[r2SCAN+rVV10] mackinawite (FeS) (space group P4/nmm), Fe and S on each other's sites, charge: 0 (remark: ends as another defect, in which an exchanged atom lies far from the site that it was given): swap energy ΔE_swap for two nearby atoms = 5.50 eV